Computed values

ensemble Monte Carlo (on r2SCAN's valleys corrected by HSE06) run on AlSiO3 in P-31m (remark: still rising where the simulation ends) finished: maximum drift velocity of electrons = 1.06 10⁷ cm/s